compound  space group  theory  unit cell volume [Å³]  number of atoms in the cell  volume per atom [Å³]
LaNb2N3  Immm  r²SCAN  158.0  12  13.17